indium niobium sulfide InNb₃S₆ (space group P6₃/mcm)
functional: r2SCAN meta-GGA
⟨ε2^inter⟩ (800–2500 nm): 7.0

ordered ZrZnIn₀.₅Al₀.₅ (space group P6̄m2)
functional: r2SCAN meta-GGA
⟨ε2^inter⟩ (800–2500 nm): 29

hafnium zirconium tin antimonide HfZr₂Sn₄Sb₂ (space group C2)
functional: r2SCAN meta-GGA
⟨ε2^inter⟩ (800–2500 nm): 41

Ta-Co-Rh compound Ta₂Co₃Rh₃ (space group Pmmm)
functional: r2SCAN meta-GGA
⟨ε2^inter⟩ (800–2500 nm): 24